First-principles data

- MoYC2 (space group P6_3/mmc): r²SCAN volume of the unit cell 100.0 Å³, number of atoms in the cell 8
- SnCuO2 (space group I4mm): PBE+D3(BJ) unit cell volume (8 atoms) 125.5 Å³
- Zr3Hf3ScN8 (space group R-3m): r²SCAN unit cell volume (hexagonal axes) 551.2 Å³, number of formula units Z 3, volume per atom 12.25 Å³
- AlSb: revPBE unit cell volume (8 atoms) 244.9 Å³
- Ni2CaP2 (space group I4/mmm): GGA-PBEsol volume of the unit cell 138.1 Å³, number of formula units Z 2, volume per atom 13.81 Å³
- GaCo4Ca2Si3 (space group P4mm): r²SCAN unit cell volume 151.5 Å³, number of formula units Z 1
- Zr2C (space group R-3m): r2SCAN+rVV10 cell volume (hexagonal axes) 154.7 Å³, number of atoms in the cell 9
- CaC2-III (space group C2/m): LDA volume of the unit cell 180.9 Å³, number of atoms in the cell 12, volume per atom 15.08 Å³
- Cr2Ba3O8 (space group C2): r2SCAN+U cell volume V 407.9 Å³, number of formula units Z 2, volume per atom 15.69 Å³
- Ti3NbN4 (space group R-3m): GFN1-xTB (tight binding) conventional cell volume (hexagonal axes, 48 atoms) 404.1 Å³, volume per atom 8.419 Å³
- Zr2WS2Se4 (space group P3m1): r2SCAN+D3(BJ) cell volume (9 atoms) 209.4 Å³
- Cr2Mn2MgO8 (space group Imm2): r2SCAN+U conventional cell volume (Z = 2) 281.1 Å³
- Zn2SO (space group Pmc2_1): GGA-PBEsol unit cell volume (Z = 2) 120.9 Å³
- RuNb8 (space group I4/mmm): r²SCAN unit-cell volume 313.6 Å³, number of atoms in the cell 18
- Na5KAs2 (space group Immm): LDA cell volume V 458.6 Å³, number of atoms in the cell 16
- Al4Cu3Rh (space group P4/mmm): r²SCAN unit cell volume 104.2 Å³, number of formula units Z 1
- TiLa2MgO6 (space group R-3): HSE unit cell volume (hexagonal axes) 361.9 Å³, number of atoms in the cell 30
- CaScGeH (space group P-6m2): GGA-PBEsol volume of the conventional unit cell 75.15 Å³, number of atoms in the cell 4
- CoYGe2 (space group Cmcm): r²SCAN cell volume (Z = 4) 280.3 Å³
- TiNbO4 (space group I-4m2): MACE-MPA-0 (machine-learned potential) cell volume 150.1 Å³, number of atoms in the cell 12
- MgAg2GeS4 (space group Pc): r2SCAN+rVV10 cell volume V (Z = 2) 353.6 Å³
- MgTeO3 (space group Pnma): r2SCAN+U volume of the unit cell 242.6 Å³, number of formula units Z 4
- CuAcTeO6 (space group P312): mBEEF unit cell volume 125.2 Å³, number of formula units Z 1
- Fe4MnSc (space group F-43m): GGA-PBEsol unit-cell volume (24 atoms) 299.7 Å³